| compound | space group | method | result |
|---|---|---|---|
| Ti2AuIn | Pmmm | r2SCAN | unit cell volume (4 atoms) 71.96 Å³ |
| Lu3Ir2Hg | P4/mmm | r2SCAN | cell volume 121.5 Å³; number of atoms in the cell 6 |